Formula & Symmetry & Theory & Result \\
\hline
Sr2MgPt4Al3 & P-4m2 & r2SCAN meta-GGA & electronic DOS at the Fermi energy 0.40 per eV per atom \\
Mg$_{2}$FeRuO$_{6}$ (magnesium iron ruthenium oxide) & R3, #146 & r2SCAN+U & magnetic moment 0.2 μB/atom \\